| Crystal | Space group | System | Theory | Remark | Result |
|---|---|---|---|---|---|
| MgTe(10-10) [P6_3mc] covered by Ba2OTe(001) [P4/nmm] | - | - | r2SCAN+rVV10 with HSE06 band edges | - | band offset VBM(film) − VBM(substrate) 0.39 eV; band offset CBM(film) − CBM(substrate) -0.30 eV |
| SrCaS2 | #166 | - | r2SCAN+rVV10 and r2SCAN | - | average LO phonon energy 40 meV |
| YPtCuGa2 | #129 | - | r²SCAN | - | volume-normalized absorption cross section of a small nanosphere in water (400–700 nm) 26 μm²/μm³; volume-normalized absorption cross section of a small nanosphere in water (700–1350 nm) 4.9 μm²/μm³ |
| La3InS6 | #18 | - | r²SCAN | - | rms displacement of S along the a axis at 298 K 0.096 Å; RMS atomic displacement (S, b axis, 298 K) 0.096 Å; u_rms,∥c(S, 298 K) 0.096 Å |
| ZnZrCl6 | #163 | - | r2SCAN+rVV10 shifted to the HSE06 gap | - | real part of the refractive index at 589 nm with the electric field perpendicular to c 1.98; c-axis refractive index at 589 nm 1.93 |
| film of CdSe(10-10) [P6_3mc] on CsAu(110) [Pm-3m] | - | - | r2SCAN+rVV10 | - | W_sep 0.61 J/m^2; minimum distance across the interface d_min 2.62 Å; potential step due to the interface dipole 2.39 eV |
| Li4RuO4 | #87 | - | SevenNet-l3i5 (machine-learned potential) | - | formation energy from the elements -1.54 eV atom⁻¹ |
| BaMoF5 | C2/c | - | r2SCAN+U | - | m_e*[001] 0.44 m_0; b-axis electron effective mass 4.1 m_0 |
| InAl3Sb4 | P3m1 | +1% biaxial strain in the (11-20) plane | GGA-PBEsol | without LO-TO splitting | highest Γ-point phonon frequency 314 cm⁻¹ |
| RhAg2 | #139 | - | HSE | - | formation energy from the elements 0.19 eV atom⁻¹ |
| monoclinic LiVO3 | C2/c | - | r2SCAN with spin–orbit coupling | - | valence-band spin splitting Δ_v 0.00 meV; valence-band spin-splitting constant 0.00 eV Å; SOC-induced conduction-band spin splitting 0.00 meV; linear spin-splitting coefficient of the conduction band 0.00 eV Å |
| Bi3Al5O12 | #230 | - | r²SCAN | - | density of states effective mass for electrons 3.7 m_0; conduction band effective density of states N_c at 300 K 1.8e+20 cm⁻³; ΔE to next CB 0.00 eV; effective hole mass 1.4 m_0; effective hole mass for density of states calculations 2.2 m_0; effective DOS N_v (T = 300 K) 8e+19 cm⁻³ |
| ThMgIr2H6 | R-3m | - | r2SCAN shifted to the HSE06 gap | - | real part of the refractive index at 589 nm with the electric field perpendicular to c 5.04; c-axis refractive index at 589 nm 4.36 |
| pirquitasite (AZTS) | #82 | - | r²SCAN | - | max. phonon frequency 363 cm⁻¹; ω_LO,max at Γ 362 cm⁻¹; average phonon wavenumber 178 cm⁻¹; Θ_D from the first moment of the phonon DOS 341 K; largest phonon DOS gap 37 cm⁻¹; zero-point energy (ZPE) 33.0 meV atom⁻¹ |
| ZnInGaSeS3 | P1 | - | r²SCAN | signs depend on the cell's orientation | piezoelectric stress constant (e31) 0.04 C/m²; piezoelectric stress constant (e32) -0.07 C/m²; piezoelectric stress constant (e33) -0.01 C/m²; piezoelectric stress constant (e34) 0.02 C/m²; piezoelectric stress constant (e35) 0.03 C/m²; piezoelectric stress constant (e36) -0.22 C/m² |
| Cs3BaMg2F9 | #164 | - | r²SCAN | - | m_e* 0.49 m_0 |
| IrCo2Pt | R-3m | (11-20) surface, 13.2 Å film | r²SCAN | - | electronic density of states near the Fermi level (within about 0.2 eV) 0.788 states/eV per atom; electron spin polarization in an energy window around E_F -49.15 %; highest spin moment of any atom 2.203 μB |
| BaAg2GeSe4 | #23 | F_Se, in the growth that favours it most | r2SCAN+rVV10 with HSE06 band edges | - | formation energy for E_F in the middle of the band gap 1.57 eV |
| Sc3SiTe2 | #12 | - | r²SCAN | - | theoretical E_gap 0.00 eV |
| C5H6OS | #19 | - | r2SCAN with spin–orbit coupling | - | valence-band spin splitting Δ_v 0.00 meV; SOC-induced conduction-band spin splitting 1 meV |
| InAl4Sb5 | #44 | hole carriers | HSE06 with spin–orbit coupling | - | thermoelectric power at 900 K and a carrier density of 1e+18 cm⁻³ 580 μV/K; thermoelectric power at 900 K and a carrier density of 1e+19 cm⁻³ 384 μV/K; thermoelectric power at 900 K and a carrier density of 1e+20 cm⁻³ 200 μV/K; thermoelectric power at 900 K and a carrier density of 1e+21 cm⁻³ 71 μV/K |
| ThNiPH | #129 | - | r²SCAN | - | Th 6d PDOS at E_F (states/eV/Th atom) 0.062; Th 5f PDOS at E_F (states/eV/Th atom) 0.096; Ni 3d PDOS at E_F (states/eV/Ni atom) 0.11; P 3p PDOS at E_F (states/eV/P atom) 0.089; H 1s PDOS at E_F (states/eV/H atom) 0.001 |
| FeS (iron monosulfide) | #67 | - | r2SCAN+rVV10 | - | vibrational free energy at 50 K 42 meV atom⁻¹; vibrational free energy at 100 K 40 meV atom⁻¹; vibrational free energy at 200 K 26 meV atom⁻¹; vibrational free energy at 298 K 2 meV atom⁻¹; vibrational free energy at 600 K -112 meV atom⁻¹; vibrational free energy at 1000 K -321 meV atom⁻¹ |
| Mg16ZrAl12 | #160 | - | r²SCAN | - | C11 91.7 GPa; C12 38.4 GPa; C13 41.2 GPa; C33 100 GPa; C44 36.4 GPa; C14 -7.0 GPa |